Crystal, Space group, Case, Method, Remark, Result
In5SnBi, P4/mmm, -, r²SCAN, -, density of electronic states at ε_F 0.47 per eV per atom
pabstite (BaSnSi3O9), -, K-for-Ba substitution (K_Ba), r2SCAN with HSE06 band edges, further charges may be stable, number of unpaired electrons in the 0 charge state 1; number of unpaired electrons in the -1 charge state 0.00
Ag8NiSn3Te4S8, Cm, -, r2SCAN+rVV10, -, ρ 5.52 g cm⁻³; energy relative to competing phases 123 meV atom⁻¹; E_coh per atom 3.32 eV atom⁻¹; D(E_F) 0.28 per eV per atom
M'-lutetium orthotantalate, -, "Lu 4d level, reference: lutetium, in space group 194", r²SCAN, -, core-level ΔE_b -1.52 eV; initial-state shift -3.59 eV; BE shift due to core-hole screening 2.07 eV